Calculated properties

| formula | space group | system | functional | remark | result | lab value |
|---|---|---|---|---|---|---|
| In₄AlGaN₆ | Pm, no. 6 | - | PET-OMat-S (machine-learned potential) | - | lowest zone-centre optic mode frequency (negative when imaginary) 80.62 cm-1 | - |
| Ca3Ni4Si4 | I-43m | (100) surface, ending in half a plane of Ca over 2 Ni | r2SCAN | - | workfunction 2.4 eV | - |
| Ti₄BiN | Cmcm, no. 63 | - | r2SCAN | - | principal component of the electric field gradient at the bismuth site -15.5 ×10²¹ V/m²; η of the EFG at Bi 0.42; size of the Bi NMR quadrupolar coupling C_Q 158 MHz; Bi NQR frequency ν_NQR (highest line) 26.0 MHz; principal component of the electric field gradient at the nitrogen site -1.63 ×10²¹ V/m²; η of the EFG at N 0.05 | - |
| La₁₂Si₅Bi | Immm, no. 71 | - | r2SCAN | - | elastic constant C11 68.8 GPa; elastic constant C12 30.0 GPa; elastic constant C13 32.4 GPa; elastic constant C22 76.2 GPa; elastic constant C23 30.6 GPa; elastic constant C33 82.0 GPa | - |
| Mo₂SBr₂ | Cmcm, no. 63 | - | HSE06 | - | calculated direct band gap 1.79 eV | band gap = 1.64 eV (single crystal, direct, freshly cleaved bulk crystal surface, p-type, scanning tunneling spectroscopy) |
| CdZnTe₂ | Cm, no. 8 | F_Te, Wyckoff site 2a, (x, y, z) = (0.05, 0, 0.7), atomic chemical potentials minimizing the defect formation energy | r2SCAN+rVV10 with HSE06 band edges | - | ΔE_f(q = +1) with the Fermi energy at the VBM 0.65 eV; ΔE_f(q = 0) with the Fermi energy at the VBM 1.93 eV; ΔE_f(q = -1) with the Fermi energy at the VBM 2.59 eV | - |
| Cd₃PbTe₄ | Pm3̄m, no. 221 | - | TM | - | V/N 29 A^3/atom | - |
| KNaCe₂Br₈ | P2/m, no. 10 | - | HSE06 | - | calculated direct band gap 4.66 eV | - |
| CdSb | Pbca, no. 61 | - | r2SCAN+rVV10 | - | B_0 50 GPa | - |
| Pb₀.₂₅₇Ca₀.₇₄₃Te | Fm3̄m, no. 225 | random-alloy phase | r2SCAN+rVV10 | - | mixing enthalpy 12.1 meV atom⁻¹; regular solution parameter Ω 0.127 eV per shared site; density ρ 5.35 g/cc; V/V_Vegard − 1 0.5 % | - |
| LaPtAs | P6₃/mmc, no. 194 | Zn_As, 1 out of 12 | vdW-DF-cx | doubtful: it includes the strain energy of another functional's geometry | substitution energy E_sub 1.6 eV | - |
| Hf₃SiO₈ | I4̄2m, no. 121 | neutral V_O, 8i site at (0.2, 0.2, 0.42), O-rich conditions | r2SCAN | - | unrelaxed defect formation energy 6.64 eV; ΔM_net 0.0 Bohr magnetons | - |